DFT results

Task: estimate the QSGW result for tetragonal thallium mercury tin telluride Tl2HgSnTe4 in I-42m, no. 121.
Answer: least direct gap by QSGW 1.22 eV